DFT results

compound & symmetry & theory & largest Stoner factor \\
\hline
rhombohedral K2Ba2Pt & R-3m & linear response in LDA & 0.42 \\